DFT-r2SCAN run on Ta5FeRu4 (P4/mmm, no. 123) finished: average Ta Bader charge = 1.11 e, average Fe Bader charge = -0.68 e, average Ru Bader charge = -1.22 e
r²SCAN+rVV10 run on Cs4Hg2ZnBi2 (C2/m, no. 12) finished: average Cs Bader charge = 0.70 e, average Hg Bader charge = -0.37 e, average Zn Bader charge = -0.05 e, average Bi Bader charge = -1.01 e
r²SCAN+U run on YCu3Ni4O12 (Im-3, no. 204) finished: average Y Bader charge = 2.27 e, average Cu Bader charge = 1.30 e, average Ni Bader charge = 1.48 e, average O Bader charge = -1.01 e
DFT-r2SCAN run on antiperovskite Ca3GeN finished: average Ca Bader charge = 1.37 e, average Ge Bader charge = -2.09 e, average N Bader charge = -2.01 e